## MgCu₂GeSe₄ (space group I4̄2m, no. 121)
PET-OMAD-S (machine-learned potential) results
cell volume (Z = 2): 355.7 Å³

## AuInTe2 (space group P3m1)
PBE results
unit cell volume: 140.1 Å³
number of atoms in the cell: 4
volume per atom: 35.02 Å³